Calculated properties

Within PET-OMat-S+D3(BJ) (machine-learned potential), Cs2MoOF5 (I4mm) is found to have a lowest optical-branch frequency at the BZ center (negative for an imaginary mode) of 48.83 1/cm.

indium aluminum sulfide (InAlS3) (R32) was studied in DFT-PBEsol, where its lowest optical-branch frequency at the BZ center (negative for an imaginary mode) equals 86.77 1/cm.

Within SevenNet-0 (machine-learned potential), TiNb5C3 (R3) is found to have a lowest optical-branch frequency at the BZ center (negative for an imaginary mode) of 159.9 1/cm.

Within DFT-PBEsol, platinum tin sulfide (PtSnS) (Pca21) is found to have a lowest optical-branch frequency at the BZ center (negative for an imaginary mode) of 86.10 1/cm, an orientation-averaged phonon thermal conductivity at room temperature of 15.24 W/(m K) and an average lattice thermal conductivity of the isotopically pure crystal at room temperature of 15.93 W/(m K).

Within DFT-r2SCAN, sodium cadmium iridium hydride (NaCdIrH6) (F-43m) (P = 7.5 GPa) is found to have a lowest optical-branch frequency at the BZ center (negative for an imaginary mode) of 99.69 1/cm.

Pb2SrO2I2 (C2/m) was studied in r2SCAN+rVV10, where its lowest optical-branch frequency at the BZ center (negative for an imaginary mode) equals 40.52 1/cm.

the Co-Tl-Al compound Co3TlAl2 (P4/mmm) (at the lattice parameters of Co3GeAl2) was studied in DFT-PBEsol, where its lowest optical-branch frequency at the BZ center (negative for an imaginary mode) equals 124.0 1/cm.

Within DFT-r2SCAN, ordered Si0.5Ge0.5 (P-4m2) is found to have a lowest optical-branch frequency at the BZ center (negative for an imaginary mode) of 83.48 1/cm, an orientation-averaged phonon thermal conductivity at room temperature of 44.49 W/(m K), a basal-plane (⊥ c) lattice thermal conductivity at room temperature of 50.18 W/(m K), a c-axis component of the lattice thermal conductivity tensor at room temperature of 33.11 W/(m K) and an average lattice thermal conductivity of the isotopically pure crystal at room temperature of 50.54 W/(m K).

Within DFT-r2SCAN, ordered Sr0.5Ca0.5Te3 (P-4) is found to have a lowest optical-branch frequency at the BZ center (negative for an imaginary mode) of 24.05 1/cm.

Within DFT-HSE06, barium thallium niobium oxide (Ba2TlNbO6) (I4/m) is found to have a lowest optical-branch frequency at the BZ center (negative for an imaginary mode) of 18.40 1/cm.

the Mn-Ni compound MnNi7 (Fm-3m) was studied in DFT-HSE06, where its lowest optical-branch frequency at the BZ center (negative for an imaginary mode) equals 133.2 1/cm.

the La-Ni-In compound La4NiIn3 (Pmm2) was studied in DFT-PBEsol, where its lowest optical-branch frequency at the BZ center (negative for an imaginary mode) equals -28.22 1/cm.

Within N12, ordered Sc0.5Al0.5N (P4/mmm) ((001) in-plane biaxial strain of +1.6%) is found to have a lowest optical-branch frequency at the BZ center (negative for an imaginary mode) of 114.8 1/cm.

Within PET-OMAD-S (machine-learned potential), the Nb-Pt-Ga compound NbPtGa (F-43m) is found to have a lowest optical-branch frequency at the BZ center (negative for an imaginary mode) of 193.9 1/cm.

Within SevenNet-0 (machine-learned potential), Ga4BAs4Sb (R3m) is found to have a lowest optical-branch frequency at the BZ center (negative for an imaginary mode) of 30.40 1/cm.

the Rh-Sn compound RhSn2 (I4/mcm) was studied in WC, where its lowest optical-branch frequency at the BZ center (negative for an imaginary mode) equals 86.48 1/cm.

Within DFT (LDA), zinc telluride (ZnTe) (F-43m) ([001], [110] shear strain component = +2.25%) is found to have a lowest optical-branch frequency at the BZ center (negative for an imaginary mode) of 187.9 1/cm.

beryllium zinc sulfide (BeZn3S4) (I-42m) was studied in DFT-PBEsol, where its lowest optical-branch frequency at the BZ center (negative for an imaginary mode) equals 97.97 1/cm, its orientation-averaged phonon thermal conductivity at room temperature equals 18.82 W/(m K), its basal-plane (⊥ c) lattice thermal conductivity at room temperature equals 19.01 W/(m K), its c-axis component of the lattice thermal conductivity tensor at room temperature equals 18.44 W/(m K), its average lattice thermal conductivity of the isotopically pure crystal at room temperature equals 20.06 W/(m K) and its average high-frequency dielectric constant equals 5.928.

Within PET-OMat-S (machine-learned potential), lanthanum platinum palladium phosphide (La2PtPdP2) (P-6m2) is found to have a lowest optical-branch frequency at the BZ center (negative for an imaginary mode) of 61.35 1/cm.

Within GFN1-xTB (tight binding), ordered Sn0.125Ge0.125Si0.75 (Pmm2) (P = 1 GPa) is found to have a lowest optical-branch frequency at the BZ center (negative for an imaginary mode) of 43.99 1/cm.

Ni2GeS4 (I-42m) was studied in MACE-MPA-0 (machine-learned potential), where its lowest optical-branch frequency at the BZ center (negative for an imaginary mode) equals 78.40 1/cm.

Within DFT-PBEsol, ordered Cd0.2Hg0.8Te (I-4) is found to have a lowest optical-branch frequency at the BZ center (negative for an imaginary mode) of 25.17 1/cm, an orientation-averaged phonon thermal conductivity at room temperature of 1.305 W/(m K), a basal-plane (⊥ c) lattice thermal conductivity at room temperature of 1.304 W/(m K), a c-axis component of the lattice thermal conductivity tensor at room temperature of 1.307 W/(m K) and an average lattice thermal conductivity of the isotopically pure crystal at room temperature of 1.308 W/(m K).

AgCd2InSe4 (I-42m) was studied in PET-MAD-S 1.6 (machine-learned potential), where its lowest optical-branch frequency at the BZ center (negative for an imaginary mode) equals 28.00 1/cm.

Within DFT-PBEsol, tantalum ruthenium phosphide (TaRu2P2) (P-3m1) is found to have a lowest optical-branch frequency at the BZ center (negative for an imaginary mode) of 122.6 1/cm.

Within SevenNet-0 (machine-learned potential), AlZnBS4 (I-4) is found to have a lowest optical-branch frequency at the BZ center (negative for an imaginary mode) of 101.3 1/cm.

Within DFT-PBEsol, titanium gallium germanide (Ti4GaGe) (P-6m2) is found to have a lowest optical-branch frequency at the BZ center (negative for an imaginary mode) of 115.0 1/cm.

InGa5PBi5 (P3m1) was studied in DFT-PBEsol, where its lowest optical-branch frequency at the BZ center (negative for an imaginary mode) equals 17.67 1/cm.

CuLaSeSO8 (P3m1) was studied in SevenNet-l3i5 (machine-learned potential), where its lowest optical-branch frequency at the BZ center (negative for an imaginary mode) equals -84.66 1/cm.

β-Sn (I41/amd) (+1.6% (100) biaxial strain, out-of-plane dimension fixed) was studied in DFT-r2SCAN, where its lowest optical-branch frequency at the BZ center (negative for an imaginary mode) equals 47.90 1/cm.

Within DFT-PBEsol, ordered Mg0.25Hg0.25Zn0.5S (R3m) ((0001) in-plane biaxial strain of -1.2%) is found to have a lowest optical-branch frequency at the BZ center (negative for an imaginary mode) of 30.24 1/cm.

Within DFT-PBEsol, the Mg-Cu-Ga compound Mg4CuGa (I422) is found to have a lowest optical-branch frequency at the BZ center (negative for an imaginary mode) of 119.8 1/cm, a phonon contribution to the basal-plane electrical resistivity at room temperature of 9.044 μΩ-cm, a c-axis resistivity due to electron-phonon scattering at room temperature of 8.867 μΩ-cm, an electron-phonon mass enhancement parameter λ of 0.353 and an electronic mean free path ℓ at room temperature of 12.87 nm.

AlAuSeTe (I212121) was studied in DFT-r2SCAN, where its lowest optical-branch frequency at the BZ center (negative for an imaginary mode) equals -35.85 1/cm.